Calculated properties

amorphous ZrO₂/crystalline Ir₃W interface, with 7 O/nm² at the interface by r²SCAN (remark: a learned potential made the glass) → vacuum work function of the separated metal slab 6.429 eV, work of adhesion Wad for rigid separation 2.769 J/m^2